Q: What does r²SCAN give for Sc3Ga2 (space group I4/mcm)?
A: The net moment per formula unit is 0.26 μB.

Task: estimate the HSE result for Na2Sr3(O2)4 (space group P-1).
Answer: total spin moment 0.00 μB/formula unit

Q: What does r²SCAN give for LiCa2AlSi2 (space group P21/m)?
A: The total magnetic moment is 0.00 μB per formula unit.

Q: What does r²SCAN give for CsCrAs (space group P4/nmm)?
A: The net magnetic moment is 0.00 μB/formula unit.